First-principles data

## silicon monosulfide [Cmc2₁]
r2SCAN+rVV10 shifted to the HSE06 gap results
n_∞: 2.64
high-frequency dielectric constant ε_∞: 6.96
n(589 nm): 2.41
static electronic birefringence: 0.478
Δn at 589 nm: 0.641
direct absorption edge (α = 1 μm⁻¹): 0.98 eV

## AgCs₃Se [P2₁/m]
r2SCAN+rVV10 shifted to the HSE06 gap results
n_∞: 3.51
high-frequency dielectric constant ε_∞: 12.3
n(589 nm): 1.95
static electronic birefringence: 2.218
Δn at 589 nm: 1.428
direct absorption edge (α = 1 μm⁻¹): 0.37 eV